When Al3In2IrSc3 in P-62m is calculated with r²SCAN, the heat of formation is -0.71 eV atom⁻¹.

When ZrI2 in R-3m (temperature: 600, bands: hse06, carriers: electrons, doping: 19) is calculated with r2SCAN's bands fitted to HSE06's (with spin-orbit coupling), the HSE06 band gap of the underlying bands, including spin–orbit coupling is 0.80 eV.

When C10H15NO2S in P21 is calculated with r2SCAN+rVV10, the E(VB) − E(VB−1) is 0.00 eV.

We ran r²SCAN on Ga3Mo2Zn9 in P-3m1 and found that its unscreened Drude plasma frequency ħω_p is 4.14 eV, its minimum unscreened plasma energy over polarizations is 4.02 eV, its energy of the lowest plasmon mode is 14.45 eV, its solar absorptance of an opaque sample is 53 %, its visible light transmission (VLT) through a 10 nm film is 32 % and its bandwidth of hyperbolic dispersion is 0.00 eV.

When S4Se2TiV2 in P-3m1 is calculated with HISS, the maximum site-projected spin moment is 1.679 Bohr magnetons.

We ran r²SCAN on TmPtIn in P-62m and found that its reflectance at 450 nm is 51 %, its reflectance at 550 nm is 49 %, its reflectance at 633 nm is 47 % and its reflectance at 650 nm is 45 %.

We ran r²SCAN on KSrZnF6 in Imma and found that its E above hull is 40 meV per atom, its cohesive energy is 4.00 eV atom⁻¹ and its mass per unit volume is 3.57 g/cm3.

We ran r2SCAN+rVV10 on a sheet of Hf2Pt3S7Se3 in Cm (2 layers) and found that its theoretical bandgap energy is 0.86 eV.